Computed values

GaSb3Se2Te4 in Cm by PET-MAD-S 1.6 (machine-learned potential) -> unit cell volume 616.3 Å³, number of atoms in the cell 20
Sr2PbNbO6 in I4/m, tetragonal by r2SCAN -> unit-cell volume 290.6 Å³, number of atoms in the cell 20, volume per atom 14.53 Å³
Pa4OsRh3 in Pmm2, orthorhombic by r2SCAN -> volume of the unit cell 169.5 Å³, number of formula units Z 1
half-Heusler ScNiSb in F-43m by PBE -> volume of the conventional unit cell (12 atoms) 227.8 Å³
ordered PbS0.25Se0.75 in Pmm2, orthorhombic by LDA (remark: doubtful) -> unit-cell volume (8 atoms) 216.1 Å³
BaCaMg2Au4Sn2 in C222, orthorhombic by SG4 -> unit cell volume 473.3 Å³, number of atoms in the cell 20, volume per atom 23.67 Å³
CdY2Ag in P4/mmm by SG4 -> unit cell volume 96.58 Å³, number of atoms in the cell 4
ZrTaSe2Te2 in P3m1, trigonal by rVV10 -> conventional cell volume (Z = 1) 161.3 Å³, volume per atom 26.88 Å³
ZrMoSi in I4/mmm by r2SCAN -> conventional cell volume (Z = 4) 205.9 Å³
Ca3PCl3 in Pm-3m, cubic by PBEsol -> conventional cell volume (Z = 1) 178.1 Å³
YInS2 in R-3m, rhombohedral by WC -> unit cell volume (hexagonal axes, 12 atoms) 293.2 Å³
TiTaC2 in R-3m, rhombohedral by PBEsol -> unit-cell volume (hexagonal axes) 125.7 Å³, number of atoms in the cell 12